Computed values

Within HSE, ordered Ga₀.₅Al₀.₅N (P3m1) is found to have an atomic volume of 10.9 Å3/atom. Within r2SCAN+U, Sr₃MnFeO₇ (I4mm) is found to have an atomic volume of 12.3 Å3/atom. Within r2SCAN+rVV10, BaGeH (Cmcm) is found to have an atomic volume of 23.9 Å3/atom. NaZnP (P4/nmm) was studied in GGA-PBE, where its atomic volume equals 19.1 Å3/atom.